Computed values

TM predicts that orthorhombic MgOsO4 (space group Pnc2, #30) has a volume per atom of 10.7 Å3/atom.
r2SCAN+rVV10 shifted to the HSE06 gap predicts that triclinic Rb2HgPuCl6 (space group P-1, #2) has a n (λ = 589 nm, E at 46° to c) of 1.52, a refractive index at 589 nm for light polarized along b of 1.65 and a RI at 589 nm (vibration direction 42° from a) of 1.78.
DFT-r2SCAN gives Zr5Zn4In (space group P4/mmm) a volume per atom of 19.1 Å3/atom.
DFT-r2SCAN gives hexagonal Hf5Si3N (space group P63/mcm, #193) a volume per atom of 16.2 Å3/atom.
DFT-r2SCAN predicts that Ru2FeSn (space group Fm-3m) has a N(EF) including spin-orbit coupling of 0.47 per eV per atom.
DFT-r2SCAN gives orthorhombic ScZr2NiCu2In3 (space group Amm2, #38) a bulk modulus B of 116 GPa.
PET-OMat-S (machine-learned potential) predicts that trigonal V2C (space group P-31m, #162) has a lowest optical-branch frequency at the BZ center (negative for an imaginary mode) of 162.0 cm⁻¹.
r2SCAN+rVV10 predicts that orthorhombic BaGaBi3 (space group Pmn21, #31) has a Ga–Bi nearest-neighbor distance of 2.79 Å and a Ba–Bi nearest-neighbor distance of 3.49 Å.
DFT-r2SCAN predicts that monoclinic Rb2AgHg (space group P21/m, #11) has an absorption cross section per unit volume of a small sphere in water from 400 to 700 nm of 29 μm²/μm³ and an absorption cross section per unit volume of a small sphere in water from 700 to 1350 nm of 16 μm²/μm³.
DFT-HSE06 gives rhombohedral Bi4F15 (space group R-3c, #167) a calculated energy gap for one spin direction of 2.07 eV.
DFT-r2SCAN gives tetragonal Pd7Bi2SbAs2 (space group I4/mmm, #139) an unscreened free-carrier plasma energy ħω_p of 4.57 eV, a lowest of the three principal unscreened plasma energies of 1.80 eV, an energy of the lowest-lying plasmon of 14.32 eV, a localised surface plasmon Q factor (−ε1/ε2) for 633 nm light of 0.52, a solar absorptance of an opaque sample of 32 % and a daylight transmission at 10 nm thickness of 21 %.
DFT-r2SCAN gives Cs2Al2As2O7 (space group Imm2) (remark: signs depend on the cell's orientation) a piezoelectric constant e15 of -0.28 C/m2, a piezoelectric constant e24 of -0.11 C/m2, a piezoelectric constant e31 of -0.32 C/m2, a piezoelectric constant e32 of -0.15 C/m2 and a piezoelectric constant e33 of 0.38 C/m2.